Simulation summary

r2SCAN predicts that Ca2 Li1 P1 Se1 (P4/mmm) has a lowest Γ-point phonon frequency excluding acoustic modes (imaginary reported as negative) of -84.24 cm-1, a mean high-frequency relative permittivity of 5.996 and a long-wavelength refractive index n∞ averaged over polarisation directions of 2.449. PBEsol gives CoO (P42/mmc) (on the lattice of CrO) a lowest Γ-point phonon frequency excluding acoustic modes (imaginary reported as negative) of 147.8 cm-1. PBEsol gives Sr2Ga2Al2TeS7 (Cm) (+2.4% uniaxial strain along [100], other dimensions held) a lowest Γ-point phonon frequency excluding acoustic modes (imaginary reported as negative) of 47.26 cm-1, a mean high-frequency relative permittivity of 5.401 and a long-wavelength refractive index n∞ averaged over polarisation directions of 2.324. PBEsol gives Zr2Ir3Al2 (R-3m) (on the lattice of Zr2Ir3In2) a lowest Γ-point phonon frequency excluding acoustic modes (imaginary reported as negative) of 71.61 cm-1. r2SCAN+D3(BJ) gives PbBrI (R-3m) (at 2 GPa) a lowest Γ-point phonon frequency excluding acoustic modes (imaginary reported as negative) of 24.15 cm-1. PBEsol predicts that Ag2 Cs1 F6 Rh1 (R-3) has a lowest Γ-point phonon frequency excluding acoustic modes (imaginary reported as negative) of 41.12 cm-1, a mean high-frequency relative permittivity of 3.299, a long-wavelength refractive index n∞ averaged over polarisation directions of 1.816 and an extraordinary minus ordinary refractive index of -0.023. PET-OMat-S (machine-learned potential) gives Al1 Ga2 Mn3 (Cmmm) (+1.5% shear deformation between [010] and [001]) a lowest Γ-point phonon frequency excluding acoustic modes (imaginary reported as negative) of 147.9 cm-1. SevenNet-l3i5 (machine-learned potential) gives Sr2Zn3Ge (R-3m) (remark: doubtful: it relaxed to a cell whose proportions differ from the given one's by over 8%) a lowest Γ-point phonon frequency excluding acoustic modes (imaginary reported as negative) of -41.12 cm-1. PBEsol gives Al1 Hg2 (P6₃mc) a lowest Γ-point phonon frequency excluding acoustic modes (imaginary reported as negative) of 50.20 cm-1. r2SCAN+rVV10 gives Mo2 S1 Se2 Te1 (P3m1) a lowest Γ-point phonon frequency excluding acoustic modes (imaginary reported as negative) of 25.33 cm-1. PET-OMat-S (machine-learned potential) gives Hf6 In3 Mo1 Nb2 (Cmmm) a lowest Γ-point phonon frequency excluding acoustic modes (imaginary reported as negative) of 51.15 cm-1. PBEsol predicts that wurtzite-stannite CZSiS (uniaxial strain ∥ [001]: +2.25%, transverse dimensions constant) has a lowest Γ-point phonon frequency excluding acoustic modes (imaginary reported as negative) of 66.07 cm-1. MACE-MPA-0 (machine-learned potential) gives RbCd4P2As (R-3m) (+1% biaxial strain in the (0001) plane) a lowest Γ-point phonon frequency excluding acoustic modes (imaginary reported as negative) of 36.77 cm-1. SevenNet-0 (machine-learned potential) predicts that Ba1 O2 Sn1 (Pmmn) has a lowest Γ-point phonon frequency excluding acoustic modes (imaginary reported as negative) of 33.38 cm-1. PET-MAD-S 1.6 (machine-learned potential) gives Cd1 Pb2 S1 Se2 (Imm2) a lowest Γ-point phonon frequency excluding acoustic modes (imaginary reported as negative) of 15.55 cm-1. HSEsol gives lanthanum lutetium oxide (Pnma) a lowest Γ-point phonon frequency excluding acoustic modes (imaginary reported as negative) of 74.43 cm-1. PET-MAD-S 1.6 (machine-learned potential) predicts that Hf2 N4 V1 Zr1 (P-6m2) has a lowest Γ-point phonon frequency excluding acoustic modes (imaginary reported as negative) of 89.18 cm-1. PBEsol predicts that Ag2CdTiTe4 (I-42m) has a lowest Γ-point phonon frequency excluding acoustic modes (imaginary reported as negative) of 29.13 cm-1. HSE06 predicts that Ba2 Ga3 Si1 (P6/mmm) (ε_biax = -3% in the (11-20) plane) has a lowest Γ-point phonon frequency excluding acoustic modes (imaginary reported as negative) of 63.36 cm-1. r2SCAN+rVV10 gives Cr1 F6 Ge1 In1 (P3) (remark: doubtful) a lowest Γ-point phonon frequency excluding acoustic modes (imaginary reported as negative) of 56.54 cm-1. r2SCAN predicts that TaAu6Al (P4/mmm) has a lowest Γ-point phonon frequency excluding acoustic modes (imaginary reported as negative) of -46.05 cm-1. MACE-MPA-0 (machine-learned potential) gives Al1 Co1 Si1 (P2₁/m) (under 3 GPa pressure) a lowest Γ-point phonon frequency excluding acoustic modes (imaginary reported as negative) of 168.8 cm-1. HSE06 predicts that Bi2 Cs3 Li3 (R-3m) has a lowest Γ-point phonon frequency excluding acoustic modes (imaginary reported as negative) of 28.91 cm-1. r2SCAN gives Co2 La1 Si1 Sn1 (I4mm) a lowest Γ-point phonon frequency excluding acoustic modes (imaginary reported as negative) of 125.0 cm-1.